Calculated properties

When Ta4C3P (R-3m) is calculated with WC (remark: doubtful: it includes the strain energy of another functional's geometry), the formation energy from the elements is -0.7 eV per atom.
We ran r2SCAN on Cd2SiF8 (C2/m) and found that its formation energy from the elements is -2.9 eV per atom.
When Rb3Ac3PuO8 (R-3m, No. 166) is calculated with r2SCAN, the formation energy from the elements is -2.9 eV per atom.
We ran r2SCAN on CuNbS2 (P6_3/mmc, No. 194) and found that its formation energy from the elements is -0.9 eV per atom.
When Ti24Ge5N21 (R3m) is calculated with r2SCAN, the formation energy from the elements is -1.7 eV per atom.
We ran r2SCAN+rVV10 on C4H7GaO8 (Ibam) and found that its formation energy from the elements is -1.0 eV per atom.
When SrRhSb2 (Cmcm) is calculated with r2SCAN+rVV10, the formation energy from the elements is -0.8 eV per atom.
When CsNpSe2F (P21/m) is calculated with r2SCAN+rVV10, the formation energy from the elements is -2.3 eV per atom.
When Tl5RhO4 (C2/m, No. 12) is calculated with r2SCAN+rVV10, the formation energy from the elements is -0.7 eV per atom.
When LaCeI5 (P2_1/m, No. 11) is calculated with r2SCAN+rVV10, the formation energy from the elements is -1.7 eV per atom.
When Nb2Ni2Sn (Cmmm) is calculated with r2SCAN, the formation energy from the elements is -0.2 eV per atom.
We ran r2SCAN+rVV10 on C4H6N3NaO6 (P21/c) and found that its formation energy from the elements is -0.8 eV per atom.
When La2NCl (R-3m) is calculated with PBEsol, the formation energy from the elements is -1.7 eV per atom.
When Ca2Zn4GeSi3 (P-4m2, No. 115) is calculated with r2SCAN, the formation energy from the elements is -0.3 eV per atom.
When GaVMoO7 (P-1, No. 2) is calculated with r2SCAN+U, the formation energy from the elements is -2.1 eV per atom.
When Au3Cu (Pm-3m) is calculated with r2SCAN, the formation energy from the elements is 0.0 eV per atom. In experiments on Au3Cu (phase not stated), the formation enthalpy is -16.1 kJ/mol (298 K).
When CsK2Pb2Br7 (Imm2, No. 44) is calculated with r2SCAN+rVV10, the formation energy from the elements is -1.5 eV per atom.
We ran r2SCAN+rVV10 on C12H6F4 (P-1, No. 2) and found that its formation energy from the elements is -0.2 eV per atom.
When FeIrN4 (P2_12_12, No. 18) is calculated with PBEsol, the formation energy from the elements is 0.1 eV per atom.
When Y2CuZnP2O2 (P-4m2, No. 115) is calculated with MACE-MPA-0 (machine-learned potential), the formation energy from the elements is -1.9 eV per atom.
When Sr3LaMn2W2O12 (P21) is calculated with r2SCAN+U, the formation energy from the elements is -2.8 eV per atom.
We ran r2SCAN on CaRu(BO3)2 (R-3) and found that its formation energy from the elements is -2.3 eV per atom.
We ran r2SCAN on Cs2NaScH6 (Fm-3m, No. 225) and found that its formation energy from the elements is -0.4 eV per atom.
When YSiGe (P6/mmm) is calculated with HSE06 (remark: doubtful: it includes the strain energy of another functional's geometry), the formation energy from the elements is -0.5 eV per atom.
We ran PBEsol on PuOs2Ge2 (I4/mmm) and found that its formation energy from the elements is -0.3 eV per atom.
When Mg2Pb (Fm-3m, No. 225) is calculated with r2SCAN, the formation energy from the elements is -0.2 eV per atom. In experiments on it, the formation enthalpy is -52.7 kJ/mol, or -0.182 eV/atom (fluorite, 298 K).
When Hf4MoN3 (P6_3/mmc, No. 194) is calculated with MACE-MPA-0 (machine-learned potential), the formation energy from the elements is -1.3 eV per atom.
We ran r2SCAN on SrBiO3 (R-3, No. 148) and found that its formation energy from the elements is -2.0 eV per atom.
We ran SCAN on Ni3Co4Al (P4/mmm, No. 123) (remark: doubtful: it includes the strain energy of another functional's geometry) and found that its formation energy from the elements is -0.2 eV per atom.
We ran MACE-MPA-0 (machine-learned potential) on LaY2In (I-4m2) and found that its formation energy from the elements is -0.3 eV per atom.
When Cu2Pd3O8 (C2/m, No. 12) is calculated with r2SCAN, the formation energy from the elements is -0.5 eV per atom.
When CoPo2 (P-3m1, No. 164) is calculated with r2SCAN+rVV10, the formation energy from the elements is 0.0 eV per atom.